Simulation summary

Al2 Fe1 Ni3 Si2 (space group P1, triclinic) by r2SCAN => cell volume (8 atoms) 91.20 Å³
Ta3NbCo4Ge4 (space group P-43m) by PBEsol => cell volume 179.6 Å³, number of formula units Z 1
Al3 As2 P1 (space group I-4m2, tetragonal) by r2SCAN => cell volume 264.4 Å³, number of atoms in the cell 12, volume per atom 22.04 Å³
Bi2 Br9 Rb3 (space group P-3m1, trigonal) by r2SCAN+rVV10 => cell volume (14 atoms) 515.9 Å³
LiScAl2 (space group F-43m) by r2SCAN+rVV10 => cell volume (Z = 4) 269.1 Å³, volume per atom 16.82 Å³
Br8 Na2 Sr3 (space group C2/m, monoclinic) by r2SCAN+rVV10 => cell volume (26 atoms) 909.5 Å³
ordered Sn0.1Si0.9 (space group I-4, tetragonal) by PBEsol => cell volume (20 atoms) 424.3 Å³
hcp Ni (space group P63/mmc) by r2SCAN+rVV10 => cell volume 20.83 Å³, number of atoms in the cell 2, volume per atom 10.41 Å³
ordered In0.5Ga0.5Te (space group R-3m, rhombohedral) by MACE-MPA-0 (machine-learned potential) => cell volume (hexagonal axes) 340.7 Å³, number of atoms in the cell 12
Pd3Pt5 (space group Amm2) by HSE06 => cell volume (16 atoms) 241.3 Å³
Ga2 Li1 Na1 S4 (space group I-4, tetragonal) by r2SCAN => cell volume 346.2 Å³, number of atoms in the cell 16
Au1 Ge1 Lu1 (space group P63mc, hexagonal) by PBEsol => cell volume 116.8 Å³, number of atoms in the cell 6, volume per atom 19.47 Å³
Ga3P2As (space group P3m1) by GFN1-xTB (tight binding) => cell volume 137.9 Å³, number of atoms in the cell 6
Na1 O3 Ta1 (space group R3c, rhombohedral) by PBEsol => cell volume (hexagonal axes) 356.6 Å³, number of formula units Z 6
C1 Co2 Fe1 Mg1 (space group C2/m, monoclinic) by r2SCAN => cell volume (Z = 2) 113.2 Å³
CdGeO2Br2 (space group Pmm2) by LDA => cell volume (6 atoms) 108.5 Å³
Al1 P1 S2 Se2 (space group P1, triclinic) by HSE06 => cell volume 150.9 Å³, number of formula units Z 1
Al1 Lu1 Ru1 (space group Pnma, orthorhombic) by r2SCAN => cell volume (12 atoms) 216.8 Å³, volume per atom 18.07 Å³
Ag8 Br48 Cs16 In1 Sc7 (space group Fm-3m, cubic) by HSEsol => cell volume (320 atoms) 10360 Å³, volume per atom 32.36 Å³
Co2 O6 Te1 (space group P42/mnm, tetragonal) by r2SCAN+U => cell volume (18 atoms) 172.4 Å³
GaAl4P2As3 (space group R3m) by LDA => cell volume (hexagonal axes) 640.1 Å³, number of formula units Z 3
Ca1 S3 Sn2 (space group P-3m1, trigonal) by WC => cell volume (6 atoms) 144.1 Å³
Cd2 Hg3 (space group Fdd2, orthorhombic) by r2SCAN+rVV10 => cell volume 958.0 Å³, number of formula units Z 8, volume per atom 23.95 Å³
Nb1 O48 Sr16 Ta7 Y8 (space group I4/m, tetragonal) by r2SCAN => cell volume 2261 Å³, number of formula units Z 2
Co1 Fe1 Ga1 Hf1 (space group F-43m, cubic) by revTPSS => cell volume 207.8 Å³, number of formula units Z 4
Ge3 Ir2 (space group C2/c, monoclinic) by r2SCAN => cell volume (Z = 4) 353.1 Å³, volume per atom 17.65 Å³
Ga2 Mg1 O4 (space group I4/mmm, tetragonal) by PBE => cell volume 157.2 Å³, number of formula units Z 2
C1 N1 V1 W1 (space group Amm2, orthorhombic) by HSE06 => cell volume 150.2 Å³, number of atoms in the cell 16
C1 Ge1 Si2 (space group Pm, monoclinic) by PBEsol => cell volume (8 atoms) 122.5 Å³, volume per atom 15.31 Å³
Ba3 O6 Y2 (space group I4/mmm, tetragonal) by r2SCAN => cell volume 411.0 Å³, number of atoms in the cell 22
CdGa4Sb4Te (space group Cm) by PET-OMAD-S (machine-learned potential) => cell volume 591.8 Å³, number of atoms in the cell 20
La2 Si2 Zn1 (space group C2/m, monoclinic) by r2SCAN => cell volume 469.0 Å³, number of atoms in the cell 20